Simulation summary

monoclinic K2Na2Bi2Si2O7(CO3)2 in C2, monoclinic, (001) slab, against: Si / band alignment (HSE06, as a correction to r²SCAN+rVV10) / barrier for electrons from silicon by HSE06 at the most stable face: 3.83 eV / barrier for holes from silicon by HSE06 at the most stable face: -0.13 eV / limiting barrier from silicon by HSE06: -0.13 eV